First-principles data

Compound	Symmetry	Functional	Luminous transmittance of a 10 nm thick film [%]	Width of the hyperbolic frequency range [eV]	Mean imaginary dielectric constant ε₂ due to interband transitions at wavelengths of 800 to 2500 nm
Ca4LaSe5	I4/mmm	r2SCAN+rVV10	90	0.47	3.1
SrCaY2S4	P2/m	DFT-r2SCAN	89	0.00	3.3
Ba4Bi3O11	Amm2	DFT-r2SCAN	75	0.32	1.0
Ca5Ag2Al	I4/mcm	DFT-r2SCAN	44	0.00	38
Ba3Ag	Immm	DFT-r2SCAN	48	0.00	24